Calculated properties

AlGaO3 (R3m, rhombohedral) by rev-vdW-DF2 -> minimum optical phonon frequency ω_min at the Γ point (imaginary modes negative) 111.6 1/cm
VLuS4 (I4_1/amd, tetragonal) by mBJ -> calculated energy band gap 1.05 eV